With DFT (r2SCAN), we obtain for ZrPt6Ga (P4/mmm) an unscreened free-carrier plasma energy ħω_p of 3.66 eV, a lowest principal unscreened plasma frequency of 3.60 eV, an energy of the lowest-lying plasmon of 23.85 eV, a solar absorptance of an opaque sample of 43 %, a T_lum (film thickness 10 nm) of 15 % and a hyperbolic window width of 0.00 eV.
With DFT (r2SCAN), we obtain for La2MgIr4Sb3 (P-4m2, No. 115) a minimum iridium–antimony bond distance d_min of 2.57 Å, a minimum magnesium–iridium bond distance d_min of 2.67 Å and a minimum lanthanum–iridium bond distance d_min of 3.30 Å.
Calculations on GeO2 (I4/m, No. 87) with DFT (r2SCAN) yield a Vzz at the Ge nucleus of 3.03 ×10²¹ V/m², a η of the EFG at Ge of 0.96, an abs(CQ) for Ge of 14.3 MHz and a position of the highest-frequency peak in the germanium NQR spectrum of 2.20 MHz.
With DFT (r2SCAN), we obtain for Rb3FeS3 (P2_1/c, No. 14) an average spin moment per Fe atom including induced moments of 4.72 μ_B.
Calculations on TiMo2Al2 (P4/mbm, No. 127) with SevenNet-l3i5 (machine-learned potential) (remark: doubtful: it relaxed to a cell whose proportions differ from the given one's by over 8%) yield an average volume per atom of 15.4 Å3/atom.
Calculations on Sr3ZnPdO6 (R-3c) with DFT (r2SCAN) yield a mn* parallel to the (001) plane of 7.5 m_0 and a conduction-band effective mass along c of 7.9 m_0.
With hybrid DFT (HSE06), we obtain for Sr2Sn2AsP (P4mm, No. 99) a calculated Eg^SOC of 0.00 eV.
Calculations on Sc2Ni4AlSi3 (P-4m2, No. 115) with WC yield a mean density of states in a window of roughly ±0.2 eV centred on EF of 0.582 states/eV per atom.
Calculations on Sr2P (R-3m) with DFT (r2SCAN) yield a ΔEf of -1.02 eV atom⁻¹.
With r2SCAN+U, we obtain for Fe2O3 (Ia-3, No. 206) (at 600 K) a κL of 5.3 W/m·K, a lattice thermal conductivity κl in the absence of isotopic disorder of 5.3 W/m·K, a κph with boundary scattering for 100 nm grains of 4.1 W/m·K, a lattice contribution to the thermal diffusivity of 1.4 mm²/s, an isochoric volumetric heat capacity of 3.69 MJ/(m³ K) and a heat-capacity-weighted anharmonic linewidth (% of frequency) of 5.1.
With r2SCAN+rVV10, we obtain for phosphorene monolayer/Sb (0001) a rigid work of separation of 0.310 J/m^2, an interfacial spacing of 3.358 Å, a contact work function of 4.312 eV and a vacuum-level shift ΔE_vac upon sheet adsorption of 0.220 eV.
With DFT (r2SCAN), we obtain for In2Cu3SnSb3 (Cm, No. 8) (+1.5% uniaxial strain along [010]) a lattice parameter a of 14.68 Å, a lattice parameter b of 4.545 Å, a c-axis lattice parameter of 6.495 Å, a volumetric mass density of 7.448 g/cc, a ⟨dNN⟩ of 2.734 Å and a shortest Cu–neighbor distance in the first coordination shell of 2.707 Å.
With hybrid DFT (HSE06), we obtain for a C-on-N substitution (CN) in MgMoN2 (P6_3/mmc, No. 194) a trap level Et − Ev (0/-) of 0.03 eV and a trap depth Ec − Et (0/-) of 1.22 eV.
Calculations on α-PbO2 (Pbcn, No. 60) with the study of doping limits (r2SCAN+rVV10, against HSE06's band edges) yield an E_CBM − E_pin for n-type doping of -3.151 eV.
Calculations on KSrMoCl6 (P-31c, No. 163) with r2SCAN+U+rVV10 yield a Bader volume averaged over K sites of 21.4 Å^3, a Bader volume averaged over Sr sites of 19.2 Å^3, a Bader volume averaged over Mo sites of 14.1 Å^3 and a Bader volume averaged over Cl sites of 34.7 Å^3.
With r2SCAN+rVV10 with HSE06 band edges, we obtain for KO (110) covered by FeNi (101) (remark: this method failed a lab check: a barrier's change between two metals on one substrate) a φBn of 2.34 eV and a φBp of 1.90 eV.
With r2SCAN+rVV10, we obtain for C2H8Cl5Hg2N (P21/c) a Vzz at the N nucleus of 1.85 ×10²¹ V/m², a η of the EFG at N of 0.93, an abs(CQ) for N of 0.917 MHz and a position of the highest-frequency peak in the nitrogen NQR spectrum of 0.900 MHz.
Calculations on Pb2CdS2Se (P-3m1, No. 164) with OFR2 yield a hole effective mass (harmonic mean over directions) of 0.521 m_0.
With DFT (r2SCAN), we obtain for Mg3RuPd2In3 (P-62m) a ΔEf of -0.38 eV atom⁻¹.
With DFT (r2SCAN), we obtain for CoPt2 (P-3m1, No. 164) a Vzz at the Co nucleus of 2.77 ×10²¹ V/m², a η of the EFG at Co of 0.00, an abs(CQ) for Co of 28.1 MHz and a position of the highest-frequency peak in the cobalt NQR spectrum of 6.03 MHz.
Calculations on ScZr4Zn (P4/mmm, No. 123) with DFT (r2SCAN) yield an elastic constant C11 of 139 GPa, an elastic constant C12 of 43.3 GPa, an elastic constant C13 of 75.9 GPa, an elastic constant C33 of 105 GPa, an elastic constant C44 of 53.1 GPa and an elastic constant C66 of 34.7 GPa.
Calculations on TiPtZn (Cmcm) with DFT (r2SCAN) yield a mean density of states in a window of roughly ±0.2 eV centred on EF of 0.435 states/eV per atom, a direction-averaged ωp of 3.244 eV and an orientation-averaged ρλ product of 19.41 10⁻¹⁶ Ω m².
With DFT (r2SCAN), we obtain for V2Ru3In (P4/mmm, No. 123) an elastic constant C11 of 350 GPa, an elastic constant C12 of 157 GPa, an elastic constant C13 of 162 GPa, an elastic constant C33 of 248 GPa, an elastic constant C44 of 105 GPa and an elastic constant C66 of 105 GPa.
With HSE06 with spin–orbit coupling, we obtain for the interface of Sn0.09375Si0.90625 with Ge0.1875Si0.8125 grown on Si0.21875Ge0.78125(001) a conduction band offset Ec(second layer) − Ec(first layer) of -0.0514 eV, a valence band offset Ev(first layer) − Ev(second layer) of 0.0228 eV, a calculated Eg(first layer) of 0.691 eV and a calculated Eg(second layer) of 0.662 eV.
With PET-OMAD-S (machine-learned potential), we obtain for a neutral Ar interstitial in ScZr4Se8 (R-3m) (26-atom cell, from the pure elements) an E_form of 2.79 eV.
With PET-OMat-S+D3(BJ) (machine-learned potential), we obtain for AgHg2AlTe4 (I-42m, No. 121) a lowest ω_opt(Γ) (< 0 if imaginary) of 20.74 cm⁻¹, a Tr(κL)/3 at 300 K of 0.646 W/m·K, a lattice thermal conductivity perpendicular to the c axis at 300 K of 0.700 W/m·K, a c-axis phonon thermal conductivity κph at T = 300 K of 0.539 W/m·K and an isotropic average of the lattice thermal conductivity tensor at 300 K in the absence of isotopic disorder of 0.647 W/m·K.
Calculations on B2O3-I with DFT (r2SCAN) yield a vibrational free energy at 50 K of 133 meV/atom, a vibrational free energy at 100 K of 132 meV/atom, a vibrational free energy at 200 K of 128 meV/atom, a vibrational free energy at 298 K of 119 meV/atom, a vibrational free energy at 600 K of 67 meV/atom and a vibrational free energy at 1000 K of -47 meV/atom.
With hybrid DFT (HSE06), we obtain for Na2PuF6 (Immm) a calculated band gap Eg of 3.56 eV.
With DFT (r2SCAN), we obtain for the (001) surface of Hf2Pd2InBi (I-42d) (ending in half a plane of Pd over Hf2InBi) a mean in-plane tensile surface stress of 1.7 N/m.
Calculations on the (40-1) face of SbAsTe3 (C2/m, No. 12) with r2SCAN+rVV10 yield a surface formation energy of 0.30 J/m^2.
Calculations on KCu2(SO4)2(OH)2 (C2/m, No. 12) with DFT (r2SCAN) yield a bulk elastic modulus of 39 GPa.
Calculations on SrInTaO5 (C2/c, No. 15) with DFT (r2SCAN) yield a Bader volume averaged over Sr sites of 17.8 Å^3, a Bader volume averaged over In sites of 14.8 Å^3, a Bader volume averaged over Ta sites of 9.0 Å^3 and a Bader volume averaged over O sites of 15.6 Å^3.